DFT results

r2SCAN+rVV10 run on La4N2STe2 (C2/m, monoclinic) finished: electron effective mass = 0.80 m_0
HISS+SOC run on BrCl5Cs2Li4 (I-42m, tetragonal) finished: electron effective mass = 0.42 m_0